Formula; Symmetry; Functional; Result
orthorhombic Nb3SiTe6; No. 62; r²SCAN+rVV10; exfoliation energy normalised by in-plane area 23.05 meV/Å^2
hexagonal ZrMo3Te6I2; No. 194; r²SCAN+rVV10; "exfoliation energy normalised by in-plane area 22.4 meV/Å^2; ionisation energy of a free-standing layer 5.01 eV; isolated-layer net areal moment density m/A 0 μB per nm²; calculated monolayer E_g,dir − E_g 0.03 eV; calculated band gap increase from bulk to freestanding monolayer 0.61 eV"